{"formula": "LaScNpO₆", "sg": "P3̄1c", "xc": "r2SCAN", "energy of formation [eV/atom]": -3.50}
{"formula": "La₄S₃", "sg": "R3̄m", "xc": "r2SCAN+rVV10", "energy of formation [eV/atom]": -2.05}
{"formula": "CaBiBS4", "sg": "C2/m", "xc": "PET-OMat-S+D3(BJ) (machine-learned potential)", "energy of formation [eV/atom]": -0.97}
{"formula": "Ti₂PtAl", "sg": "Immm", "xc": "r2SCAN", "energy of formation [eV/atom]": -0.77}
{"formula": "AlSnP14", "sg": "Pnma", "xc": "r2SCAN", "energy of formation [eV/atom]": -0.05}
{"formula": "Au2Ag5", "sg": "C2/m", "xc": "r2SCAN+rVV10", "energy of formation [eV/atom]": -0.06}
{"formula": "AgCuAl₂Te₄", "sg": "I4̄2m", "xc": "optB88-vdW", "energy of formation [eV/atom]": -0.35}
{"formula": "AgCu₂BiSe₄", "sg": "I4̄2m", "xc": "HSE06", "energy of formation [eV/atom]": -0.20}